| Crystal | Space group | System | Method | Result |
|---|---|---|---|---|
| Pb₄SnS₅ | R3̄m | under +6.75% shear between [112̄0] and [11̄00] | PET-OMAD-S (machine-learned potential) | ΔE vs. the undeformed cell 10.66 meV atom⁻¹; shearing stress 2.015 GPa |
| Ti₃Mn₂Fe | P4/mmm | +3% biaxial strain parallel to (001), zero out-of-plane strain | PET-OMat-S (machine-learned potential) | ΔE vs. the undeformed cell 26.76 meV atom⁻¹; ⟨σ∥⟩ (tension positive) 10.12 GPa |
| SbSO | I4/mmm | +2% [110] uniaxial strain, lateral dimensions fixed | HISS | ΔE vs. the undeformed cell 4.842 meV atom⁻¹; σ (uniaxial, tension positive) 4.434 GPa |
| NaCl | R3m | +1.5% equibiaxial strain in (112̄0) | DFT (PBEsol) | ΔE vs. the undeformed cell 0.175 meV atom⁻¹; ⟨σ∥⟩ (tension positive) 0.211 GPa |
| NbAs | I4₁md | under +3.6% shear between [100] and [001] | revPBE0 | ΔE vs. the undeformed cell 4.608 meV atom⁻¹; shearing stress 3.261 GPa |
| Ga₄AlBAs₆ | P3m1 | -2% equibiaxial strain in (112̄0) | vdW-DF2 | ΔE vs. the undeformed cell 7.395 meV atom⁻¹; ⟨σ∥⟩ (tension positive) -2.548 GPa |
| Ge6S3Se2Te | Cm | +1.2% biaxial strain in the (001) plane | DFT (PBEsol) | ΔE vs. the undeformed cell 2.173 meV atom⁻¹; ⟨σ∥⟩ (tension positive) 1.470 GPa |
| HfOS | P2₁3 | uniaxial strain ∥ [001]: +3% | DFT (PBEsol) | ΔE vs. the undeformed cell 6.207 meV atom⁻¹; σ (uniaxial, tension positive) 4.385 GPa |